DFT results

Task: estimate the r2SCAN meta-GGA result for La2Rh5As2 [P4/mmm].
Answer: arsenic electric field gradient (V_zz) 14.0 ×10²¹ V/m², As-site field-gradient asymmetry parameter 0.00, magnitude of the As quadrupole coupling constant 105 MHz and highest As NQR frequency 52.7 MHz